Q: What does r2SCAN+rVV10 give for Ti3NbMn4 [Fmmm]?
A: The unit cell volume is 844.1 Å³ and the number of formula units Z is 8.

Q: What does r2SCAN+rVV10 give for AlAuS2 [Pccm]?
A: The unit-cell volume (8 atoms) is 176.5 Å³.

Task: estimate the r²SCAN result for Ga2Te3 [Cc].
Answer: cell volume V (20 atoms) 640.6 Å³

Task: estimate the PBEsol result for LaN [P63/mmc].
Answer: unit-cell volume (4 atoms) 83.76 Å³ and volume per atom 20.94 Å³

Q: What does PBEsol give for Rh2PtNiAl4 [R-3m]?
A: The conventional cell volume (hexagonal axes) is 315.2 Å³ and the number of atoms in the cell is 24.

Task: estimate the PET-OMat-S (machine-learned potential) result for GeMgSe3Zn [P3m1].
Answer: volume of the unit cell 126.7 Å³ and number of formula units Z 1

Q: What does r²SCAN give for SrCa2Cu9 [R-3m]?
A: The cell volume V (hexagonal axes) is 587.5 Å³ and the number of formula units Z is 3.

Q: What does r2SCAN+rVV10 give for GaI6U [C2/m]?
A: The unit cell volume (16 atoms) is 656.0 Å³ and the volume per atom is 41.00 Å³.

Task: estimate the HISS result for CoSb2 (cobalt diantimonide) [I4/mcm].
Answer: volume of the unit cell (Z = 4) 219.7 Å³

Q: What does r²SCAN give for Cd11Hg3 [Immm]?
A: The cell volume V (Z = 2) is 637.6 Å³.

Q: What does r2SCAN+rVV10 give for CaPbSe2 [P4/mmm]?
A: The unit cell volume (4 atoms) is 110.4 Å³.

Task: estimate the PBEsol result for Al3InN4 [P-43m].
Answer: volume of the unit cell 92.99 Å³ and number of formula units Z 1